Calculated properties

When In3AlN2As2 (Cm) is calculated with PET-MAD-S 1.6 (machine-learned potential), the unit-cell volume is 316.4 Å³ and the number of atoms in the cell is 16.

We ran MACE-MPA-0 (machine-learned potential) on manganese(II) selenide (P6₃/mmc) and found that its unit-cell volume (4 atoms) is 80.52 Å³.

When CuAsS2 (R-3) is calculated with r2SCAN+rVV10, the unit-cell volume (hexagonal axes) is 1449 Å³, the number of formula units Z is 18 and the volume per atom is 20.13 Å³.

When benitoite-type barium zirconium silicate is calculated with MACE-MPA-0 (machine-learned potential), the unit-cell volume is 416.7 Å³, the number of atoms in the cell is 28 and the volume per atom is 14.88 Å³.

We ran PBE+D3(BJ) on sulphur (Pm-3m) and found that its unit-cell volume (1 atom) is 16.46 Å³.

When HgPO₂I (P2₁/m) is calculated with rVV10 (remark: doubtful: it relaxed to a cell whose proportions differ from the given one's by over 8%), the unit-cell volume (Z = 2) is 213.2 Å³.

When C15 HfV2 (Fd-3m) is calculated with revPBE, the unit-cell volume (24 atoms) is 402.9 Å³.

When B2 NiGa (Pm-3m) is calculated with PBE+rVV10L, the unit-cell volume is 24.55 Å³ and the number of atoms in the cell is 2.

We ran SevenNet-l3i5 (machine-learned potential) on NiRhAl₂ (P3m1) and found that its unit-cell volume (Z = 1) is 57.72 Å³.

We ran MACE-MPA-0+D3(BJ) (machine-learned potential) on CdGeI₄ (Pm) and found that its unit-cell volume is 637.2 Å³ and its number of atoms in the cell is 18.

We ran PBEsol on Lu₂N (P6₃mc) and found that its unit-cell volume is 109.4 Å³, its number of formula units Z is 2 and its volume per atom is 18.23 Å³.

We ran r²SCAN on SbSe₂ (C2/m) and found that its unit-cell volume (Z = 8) is 694.6 Å³.

When LaScPd₅PtSi (Cm) is calculated with r²SCAN, the unit-cell volume (Z = 2) is 317.0 Å³.

When indium(III) sulfide (Ia-3) is calculated with r2SCAN+rVV10, the unit-cell volume (Z = 16) is 1827 Å³.

When BaSr₇Ta₁₆O₄₈ (Cm) is calculated with r2SCANh, the unit-cell volume is 1904 Å³ and the number of formula units Z is 2.

When LaAu₂Zn₂B (P4/mmm) is calculated with LAK, the unit-cell volume is 114.0 Å³ and the number of formula units Z is 1.

When Zn₂HgSe₃ (P1) is calculated with HSE06, the unit-cell volume is 272.6 Å³, the number of formula units Z is 2 and the volume per atom is 22.72 Å³.

We ran PBEsol on NbRu₅Al₄ (P4/mmm) and found that its unit-cell volume is 137.1 Å³ and its number of formula units Z is 1.

We ran PBE+U on Cs₂GdAgCl₆ (Fm-3m) and found that its unit-cell volume is 1297 Å³, its number of atoms in the cell is 40 and its volume per atom is 32.43 Å³.

We ran HSEsol on KLuI₄ (P2/c) and found that its unit-cell volume is 538.0 Å³ and its number of atoms in the cell is 12.

When BeZn₂Te₃ (P3m1) is calculated with r²SCAN, the unit-cell volume is 159.7 Å³, the number of atoms in the cell is 6 and the volume per atom is 26.61 Å³.

When Si₂TeS₃ (C2) is calculated with PBEsol, the unit-cell volume is 297.2 Å³ and the number of formula units Z is 2.

We ran TM on CrB₃ (R-3m) and found that its unit-cell volume (hexagonal axes, Z = 6) is 175.4 Å³.

We ran GAM on BaVBr₆ (R-3) (remark: doubtful: it relaxed to a cell whose proportions differ from the given one's by over 8%) and found that its unit-cell volume (hexagonal axes, 24 atoms) is 803.9 Å³ and its volume per atom is 33.50 Å³.